Simulation summary

* AlB₄N₅ in Imm2, at 3 GPa: DFT-r2SCAN min. optical phonon freq. at Γ (imag. as negative) 307.0 1/cm, κ_l,avg (300 K) 201.9 W m-1 K-1, κ_l,avg (300 K, no isotope scattering) 231.2 W m-1 K-1
* cubic Si(110) covered by rhombohedral MoS₂(0001), fit 4: r2SCAN+rVV10 ideal work of separation 0.291 J m-2, minimum distance across the interface d_min 2.48 Å, interfacial dipole 0.106 eV
* Ba₅P in P4/mmm: DFT-r2SCAN nearest-neighbour Ba–Ba distance 3.32 Å, nearest-neighbour Ba–P distance 3.35 Å
* ScTaS₄ in P2/m, +0.8% biaxial strain in the (100) plane: HSE06+D3 a-axis length 5.896 Å, b-axis lattice constant 3.559 Å, cell length c 6.248 Å, volumetric mass density 4.485 g/cm³, mean NN distance 2.454 Å, smallest first-neighbour distance of tantalum 2.414 Å
* MoNb₂AlC₃ in R3m: DFT-PBEsol E_f -0.23 eV per atom
* C8H8I4 in P21/c: DFT (LDA) calculated VBM–CBM gap 2.34 eV
* NiRu₄P₃ in P6₃mc: DFT-r2SCAN (remark: metallic, and in good metals electrons carry most of the heat) bulk-to-shear modulus ratio 2.58, longitudinal elastic wave velocity (v_l) 6.51 km s⁻¹, v_t 3.29 km s⁻¹, Debye sound velocity v_D 3.69 km s⁻¹, Debye characteristic temperature 464 K, κ_min 1.3 W m-1 K-1
* Ag47S24I in P2/m, (101) surface: DFT-r2SCAN specific surface energy 0.25 J m-2
* hexagonal Na₃Sb(101̄1)/monoclinic HfO₂(101̄): r2SCAN+rVV10 with HSE06 band edges valence band lineup (Na₃Sb measured from HfO₂) 3.84 eV, conduction band lineup (Na₃Sb measured from HfO₂) -0.93 eV
* MnRh₂Ir₈ in C2/m: r2SCAN + SOC spin magnetization μ₀M 0.16 T
* Pb2ZrNbO6 in R3m: SevenNet-l3i5 (machine-learned potential) min. optical phonon freq. at Γ (imag. as negative) -40.81 1/cm
* Ba₂CuGa₅ in Cmcm: DFT-r2SCAN optical absorption per unit volume of a small spherical particle in water between 400 and 700 nm 14 μm²/μm³, optical absorption per unit volume of a small spherical particle in water between 700 and 1350 nm 4.9 μm²/μm³
* GeGaSbSe in P3m1, two-dimensional crystal, 2 layers: r2SCAN+D3(BJ) cleavage energy E_cl 0.29 J m-2
* Zn₃S₂Te in P3m1: DFT-r2SCAN E_f -0.77 eV per atom
* Pr₂Ta₃O₈Se₂ in Pnnm: r2SCAN shifted to the HSE06 gap long-wavelength index of refraction 2.41, ε_∞ 5.79, real part of the complex refractive index at 589 nm 2.56, long-wavelength refractive-index anisotropy 0.215, optical birefringence at 589 nm 0.386, direct optical absorption onset E_onset at 1 μm⁻¹ 2.36 eV
* Ba₂AuP in Fm3̄m: r2SCAN+rVV10 shifted to the HSE06 gap long-wavelength index of refraction 3.82, ε_∞ 14.6, real part of the complex refractive index at 589 nm 3.25, direct optical absorption onset E_onset at 1 μm⁻¹ 1.30 eV, calculated energy difference ΔE (absorption onset minus band gap) 0.27 eV, direct optical absorption onset E_onset at 10 μm⁻¹ 1.36 eV